crystal & symmetry & theory & Curie transition temperature [K] & magnetic ordering temperature in the mean-field approximation [K] & Curie-Weiss temperature θ$_{CW}$ [K] & spin-wave bandwidth [meV] & spin stiffness D [meV Å²] & exchange stiffness [pJ/m] \\
\hline
RbVO(PO4) & P212121 & r2SCAN+U & 3.4 & 5.1 & 5.1 & 4.8 & 9.4 & 0.03 \\